Calculations on Mn3O2Se (space group C2/c) with r2SCAN yield a volume of the conventional unit cell (24 atoms) of 376.1 Å³.